- Ba₂BiScO₆ [No. 225]: DFT (PBEsol) atomic volume 14.5 A^3/atom
- V₅WMn₄ [No. 123]: r2SCAN meta-GGA atomic volume 13.5 A^3/atom
- Cd₂Sn₂BiAs₃ [No. 5]: PET-MAD-S 1.6 (machine-learned potential) atomic volume 30.5 A^3/atom
- Pt6GaGe [I-42m], -0.8% biaxial strain in the (001) plane: DFT (PBEsol) atomic volume 14.8 A^3/atom
- HfSnS₄ [No. 12]: rev-vdW-DF2 atomic volume 22.7 A^3/atom
- GeSi₃ [No. 160]: GFN1-xTB (tight binding) atomic volume 22.5 A^3/atom
- TaVCrRu [No. 99]: r2SCAN meta-GGA atomic volume 14.0 A^3/atom
- FePbGe [No. 127]: DFT (PBEsol) atomic volume 17.4 A^3/atom